compound & space group & functional & interband ε2 (3 eV) & interband ε2 (5 eV) \\
\hline
Mg8Pt2In & C2/m & DFT (r2SCAN) & 4.9 & 2.7 \\